{"compound": "O8SiTiZr2", "space_group": "Cmm2, no. 35", "system": "point defect Hf_Zr (site 1 of 2), sublattice concentration 1/8", "method": "HSE06 hybrid DFT", "calculated largest gap near EF [eV]": 3.874, "calculated electronic gap between occupied and empty levels [eV]": 3.874}
{"compound": "fcc Ni(100)/monoclinic InTaO4(11-1) interface", "method": "r2SCAN+rVV10", "shortest interfacial contact distance [Å]": 1.91, "interfacial dipole [eV]": 0.156}
{"compound": "FeIrO8Sr4", "space_group": "Cmmm, no. 65", "method": "r2SCAN+U", "density ρ [g/cm^3]": 6.23}
{"compound": "tetragonal NbP(001)/cubic Si(111) interface", "method": "r2SCAN+rVV10", "shortest interfacial contact distance [Å]": 2.54}
{"compound": "C13H9BF2N2O", "space_group": "Cc", "method": "r2SCAN+rVV10", "K/μ": 1.76, "longitudinal sound velocity [km/s]": 3.38, "S-wave velocity VS [km/s]": 1.92, "mean sound speed [km/s]": 2.13, "Debye temperature (ΘD) [K]": 298, "minimal lattice thermal conductivity (k_min) [W/m·K]": 0.88}
{"compound": "AlGaO3", "space_group": "Pna21, no. 33", "system": "point defect F_O, site at 0.15 0.83 0.82, multiplicity 4, Wyckoff letter a", "method": "r2SCAN with HSE06 band edges", "(1+/0) thermodynamic transition level above the valence band edge [eV]": 5.26, "(1+/0) thermodynamic transition level below the conduction band edge [eV]": 0.02}
{"compound": "SeSn3Te2", "space_group": "P-3m1, no. 164", "method": "r2SCAN+rVV10", "Te 5p-band center vs. EF (occupied states) [eV]": -3.48, "Se 4p orbital occupancy per atom": 4.5, "Se 4p-band center vs. EF (occupied states) [eV]": -3.80}
{"compound": "Y2Ni3Sn5", "space_group": "Cmc21", "method": "r2SCAN meta-GGA", "calculated SOC-corrected band gap [eV]": 0.00}
{"compound": "fluorite CaF2(111)/X1-La2SiO5(010) interface", "method": "r2SCAN+rVV10", "interface separation energy [J/m2]": 0.673, "shortest interfacial contact distance [Å]": 2.19, "interfacial dipole [eV]": -0.0400}
{"compound": "rhombohedral CaSnF6(01-12)/cubic InSb(110) heterojunction", "method": "r2SCAN+rVV10 with HSE06 band edges", "hole barrier from the film into the substrate [eV]": -6.55, "electron barrier from the substrate into the film [eV]": 1.33}
{"compound": "CuRh5", "space_group": "P4/mmm, no. 123", "method": "r2SCAN meta-GGA", "wavelength of the dip in R(λ) [nm]": 400, "reflectivity at the dip wavelength [%]": 73}
{"compound": "AgGa5Se8", "space_group": "C2", "method": "r2SCAN meta-GGA", "upper limit of the phonon spectrum [cm-1]": 287, "highest LO phonon frequency at Γ [cm-1]": 287, "arithmetic mean of the phonon frequencies [cm-1]": 153, "Debye characteristic temperature from the first moment of the phonon spectrum [K]": 294, "width of the widest forbidden frequency range between phonon bands [cm-1]": 7, "zero-point vibrational energy [meV/atom]": 28.5}
{"compound": "Ca4TiN4", "space_group": "P-1", "system": "Al on Ti's site", "method": "HSE06 hybrid DFT", "(0/1-) thermodynamic transition level above the valence band edge [eV]": 0.62, "(0/1-) thermodynamic transition level below the conduction band edge [eV]": 1.86}
{"compound": "SSe2Sn4Te", "space_group": "Cmmm, no. 65", "method": "PET-OMat-S (machine-learned potential)", "average volume per atom [Å³ per atom]": 28.2}
{"compound": "C7H9NO3", "space_group": "P212121, no. 19", "method": "r2SCAN+rVV10 shifted to the HSE06 gap", "long-wavelength limit of the optical refractive index n∞": 1.66, "optical dielectric constant": 2.76, "589 nm refractive index": 1.69, "birefringence Δn at long wavelengths": 0.053, "Δn at 589 nm": 0.057, "Abbe number (νd)": 35}
{"compound": "BaMgYTaO6", "space_group": "F-43m", "method": "SevenNet-l3i5 (machine-learned potential)", "average volume per atom [Å³ per atom]": 13.1}
{"compound": "B4La2MnRh4", "space_group": "Fmmm, no. 69", "method": "r2SCAN meta-GGA", "B0 [GPa]": 156}
{"compound": "Rb3K5Br8", "space_group": "R-3m", "method": "r2SCAN+rVV10", "electron effective mass m* [m0]": 0.39}
{"compound": "LaHF2", "space_group": "R3m", "method": "HSE06+BSE", "remark": "doubtful", "EB of the lowest-lying direct exciton [eV]": 1.495, "optical gap (lowest bright exciton) [eV]": 4.689, "refractive index n at 589 nm with electron-hole interaction": 1.909}
{"compound": "AsBeLi", "space_group": "P63/mmc, no. 194", "method": "PET-OMat-S (machine-learned potential)", "E_form [eV per atom]": -0.01}
{"compound": "C4Nb2Ti3", "space_group": "C2/m, no. 12", "method": "r2SCAN meta-GGA", "single-crystal elastic constant C44 [GPa]": 153, "single-crystal elastic constant C55 [GPa]": 136, "single-crystal elastic constant C66 [GPa]": 145, "single-crystal elastic constant C15 [GPa]": 29.8, "single-crystal elastic constant C25 [GPa]": -4.4, "single-crystal elastic constant C35 [GPa]": 37.0}
{"compound": "B20 FeGe", "method": "revPBE", "lattice parameter a [Å]": 4.692, "experiment": "a = 4.698 Å (B20, single crystal)"}
{"compound": "Cu2Sb3", "space_group": "R-3c, no. 167", "method": "r2SCAN meta-GGA", "L*": 92, "colour parameter a*": -1, "CIELAB b*": 3, "C*ab": 3}
{"compound": "GaHf5Sb3", "space_group": "P63/mcm, no. 193", "system": "neutral point defect Vac_Ga, Ga-rich limit", "method": "r2SCAN meta-GGA", "defect formation enthalpy ΔHf [eV]": 1.50}
{"compound": "RbV2Br8", "space_group": "P-1", "method": "r2SCAN+U+rVV10", "Vzz(Rb) [×10²¹ V/m²]": -1.99, "EFG asymmetry parameter η at the Rb site": 0.79, "absolute value of the nuclear quadrupole coupling constant of rubidium [MHz]": 6.42, "highest ν_NQR(Rb) [MHz]": 3.53}
{"compound": "Cu2S2SiTe", "space_group": "Imm2, no. 44", "method": "r2SCAN+rVV10", "shear modulus μ [GPa]": 35, "Young's modulus E [GPa]": 92}
{"compound": "AlCuS4Zn2", "space_group": "I-4, no. 82", "system": "(103) slab", "method": "r2SCAN meta-GGA", "surface formation energy [J/m2]": 0.71}
{"compound": "AgI3Rb", "space_group": "Cmc21, no. 36", "method": "r2SCAN+rVV10", "calculated SOC-corrected band gap [eV]": 0.00}
{"compound": "C3NbZr5", "space_group": "C2/m, no. 12", "method": "r2SCAN meta-GGA", "average volume per atom [Å³ per atom]": 16.6}
{"compound": "MgZnBr4", "space_group": "P2/m", "method": "r2SCAN meta-GGA", "magnetic moment [μ_B/atom]": 0.00}
{"compound": "Ca6IrSr2", "space_group": "Fm-3m, no. 225", "system": "193Ir Mössbauer spectrum", "method": "r2SCAN meta-GGA", "Ir isomer shift relative to Ir metal [mm/s]": 2.90, "ΔEQ(Ir) [mm/s]": 0.00}
{"compound": "luzonite-type As4Ga3In", "method": "r2SCAN+rVV10", "F_vib(50 K) [meV/atom]": 31, "F_vib(100 K) [meV/atom]": 27, "F_vib(200 K) [meV/atom]": 8, "F_vib(298 K) [meV/atom]": -22, "F_vib(600 K) [meV/atom]": -157, "F_vib(1000 K) [meV/atom]": -395}